Simulation summary

Q: What does r2SCAN+rVV10 give for AuI₂Cl (space group Cm)?
A: The unit cell volume is 260.0 Å³ and the number of atoms in the cell is 8.

Task: estimate the PET-OMat-S+D3(BJ) (machine-learned potential) result for InAl₃Sb₄ (space group Amm2).
Answer: cell volume 488.0 Å³ and number of formula units Z 2

Q: What does PET-OMat-S (machine-learned potential) give for ZrGaSe (space group P4/nmm)?
A: The volume of the unit cell is 117.3 Å³ and the number of atoms in the cell is 6.

Q: What does r2SCAN give for GeSeS (space group I2₁2₁2₁)?
A: The conventional cell volume (12 atoms) is 315.2 Å³.

Q: What does MACE-MPA-0 (machine-learned potential) give for MgSO4 (space group Cmcm)?
A: The unit cell volume (24 atoms) is 275.6 Å³.

Task: estimate the MACE-MPA-0 (machine-learned potential) result for Ti₆PtIn (space group Pm3̄).
Answer: unit-cell volume (Z = 1) 133.7 Å³

Q: What does r2SCAN give for CuS₂ (space group R3̄m)?
A: The unit cell volume (hexagonal axes) is 154.5 Å³ and the number of formula units Z is 3.

Q: What does r2SCAN+U+rVV10 give for CrVF₇ (space group P1̄)?
A: The unit-cell volume (Z = 6) is 635.0 Å³.

Task: estimate the r2SCAN+rVV10 result for Ni2In-type SrF₂.
Answer: unit-cell volume (6 atoms) 82.26 Å³

Q: What does r2SCAN+D3(BJ) give for Se₃S (space group P1)?
A: The conventional cell volume (4 atoms) is 111.4 Å³.

Task: estimate the r2SCAN result for TiNbSn₂ (space group Pmm2).
Answer: unit-cell volume (44 atoms) 892.8 Å³ and volume per atom 20.29 Å³

Task: estimate the r2SCAN result for UZrC₂ (space group R3̄m).
Answer: unit cell volume (hexagonal axes, Z = 3) 171.7 Å³

Task: estimate the r2SCAN result for Sr₂Ag₃Sn (space group Pmc2₁).
Answer: unit cell volume 319.1 Å³ and number of formula units Z 2

Q: What does MACE-MPA-0 (machine-learned potential) give for NiPdPt₂Co₄O₈ (space group C2/m)?
A: The cell volume is 344.0 Å³, the number of atoms in the cell is 32 and the volume per atom is 10.75 Å³.

Q: What does r2SCAN+rVV10 give for CeSeSI₂ (space group C2/m)?
A: The unit-cell volume (Z = 4) is 709.0 Å³.

Q: What does LDA give for AuZn (space group R3̄m)?
A: The volume of the unit cell (hexagonal axes) is 91.27 Å³ and the number of formula units Z is 3.